PBEsol predicts that double perovskite Ba2CaOsO6 has a unit cell volume (Z = 4) of 581.0 Å³ and a volume per atom of 14.52 Å³.
PBEsol predicts that hexagonal Ba3 O9 Sn1 Ta2 (space group P63/mmc) has a unit cell volume of 484.1 Å³ and a number of formula units Z of 2.